Calculated properties

Calculations on Ag$_{5}$AsSe$_{4}$ (space group P1, No. 1) with r2SCAN + spin-orbit coupling (remark: The undoped crystal's own electrons and holes change the coefficient by 10 μV/K or more up to 10¹⁸ per cm³ at 900 K, and the second set's often at heavier doping and lower temperature too. Those values hang on the gap, and on giving electrons and holes the same relaxation time. r2SCAN usually makes a gap too narrow. HSE06 gives these bands a gap of 1.52 eV) yield a undoped Seebeck coefficient (600 K) of -428 μV/K and a undoped Seebeck coefficient (900 K) of -345 μV/K.

Calculations on Ag2BeGeSe4 (space group I-4) with r2SCAN + spin-orbit coupling (remark: The undoped crystal's own electrons and holes change the coefficient by 10 μV/K or more up to 10¹⁸ per cm³ at 900 K, and the second set's often at heavier doping and lower temperature too. Those values hang on the gap, and on giving electrons and holes the same relaxation time. r2SCAN usually makes a gap too narrow. HSE06 gives these bands a gap of 1.63 eV) yield a undoped Seebeck coefficient (600 K) of -642 μV/K and a undoped Seebeck coefficient (900 K) of -437 μV/K.

With HSE06 + spin-orbit coupling, we obtain for Ag$_{2}$In$_{2}$Te$_{3}$S (space group C2, No. 5) a undoped Seebeck coefficient (best conducting, 600 K) of -460 μV/K, a undoped Seebeck coefficient (best conducting, 900 K) of -334 μV/K, a undoped Seebeck coefficient (second, 600 K) of -575 μV/K, a undoped Seebeck coefficient (second, 900 K) of -383 μV/K, a undoped Seebeck coefficient (third, 600 K) of -642 μV/K and a undoped Seebeck coefficient (third, 900 K) of -426 μV/K.

Calculations on BiCuZrS$_{4}$ (space group Imma, No. 74) with HSE06 + spin-orbit coupling yield a undoped Seebeck coefficient (a, 600 K) of -417 μV/K, a undoped Seebeck coefficient (a, 900 K) of -363 μV/K, a undoped Seebeck coefficient (b, 600 K) of -322 μV/K, a undoped Seebeck coefficient (b, 900 K) of -235 μV/K, a undoped Seebeck coefficient (c, 600 K) of 534 μV/K and a undoped Seebeck coefficient (c, 900 K) of 476 μV/K.